Calculated properties

According to r2SCAN+rVV10, I6 K2 Rb1 Sc1 [R3] has a hull distance of 49 meV/atom, a cohesion energy of 3.11 eV per atom, a theoretical density of 3.55 g/cm³ and a formation enthalpy with spin-orbit coupling of -1.537 eV per atom.
According to r²SCAN, B10 Ba2 O17 [P1̄] has a hull distance of 0.0 meV/atom, a cohesion energy of 6.71 eV per atom and a theoretical density of 3.47 g/cm³.
At the r²SCAN level, LaInO3 [P63/mmc] shows a hull distance of 30 meV/atom, a cohesion energy of 5.74 eV per atom and a theoretical density of 6.38 g/cm³.
At the r2SCAN+rVV10 level, Cs4 Pa1 S12 U3 [Im3̄m] shows a hull distance of 0.0 meV/atom, a cohesion energy of 4.96 eV per atom, a theoretical density of 5.39 g/cm³ and a formation enthalpy with spin-orbit coupling of -1.727 eV per atom.
According to r2SCAN+rVV10, Ag1 Cl6 Rb2 Y1 [P2₁/c] has a hull distance of 10 meV/atom, a cohesion energy of 3.89 eV per atom and a theoretical density of 3.37 g/cm³.
According to r2SCAN+rVV10, Na1 O2 Se1 [P2/c] has a hull distance of 43 meV/atom, a cohesion energy of 3.70 eV per atom and a theoretical density of 3.65 g/cm³.
According to r2SCAN+rVV10, Pa1 Rb3 S8 [I4̄2m] has a hull distance of 0.0 meV/atom, a cohesion energy of 4.03 eV per atom, a theoretical density of 3.54 g/cm³ and a formation enthalpy with spin-orbit coupling of -1.199 eV per atom.
According to r²SCAN, Cl1 La1 O4 Se1 [C2/m] has a hull distance of 0.0 meV/atom, a cohesion energy of 4.68 eV per atom and a theoretical density of 4.13 g/cm³.
According to r2SCAN+rVV10, Cs3Pb2Br7 [I4/mmm] has a hull distance of 31 meV/atom, a cohesion energy of 3.13 eV per atom, a theoretical density of 4.50 g/cm³ and a formation enthalpy with spin-orbit coupling of -1.510 eV per atom.
At the r2SCAN+rVV10 level, Bi2 Sn2 Te5 [P3̄m1] shows a hull distance of 3 meV/atom, a cohesion energy of 3.00 eV per atom, a theoretical density of 7.11 g/cm³ and a formation enthalpy with spin-orbit coupling of -0.231 eV per atom.
According to r2SCAN+rVV10, Br1 Mg1 O2 Sb1 [P2₁/m] has a hull distance of 34 meV/atom, a cohesion energy of 4.23 eV per atom, a theoretical density of 4.92 g/cm³ and a formation enthalpy with spin-orbit coupling of -1.861 eV per atom.
According to r²SCAN, H2 Na1 O4 P1 [P2₁/c] has a hull distance of 0.0 meV/atom, a cohesion energy of 4.48 eV per atom and a theoretical density of 2.40 g/cm³. As measured, H2 Na1 O4 P1 (P21/c) has a density of 2.36 g/cm³.